DFT results

InAl4P5 (I-4) was studied in PBEsol, where its cell volume equals 426.2 Å³, its number of atoms in the cell equals 20 and its volume per atom equals 21.31 Å³.